Simulation summary

Within MACE-MPA-0 (machine-learned potential), tetragonal Nb₆ON₅ [I4/mmm, no. 139] is found to have a cell volume V (Z = 2) of 314.2 Å³.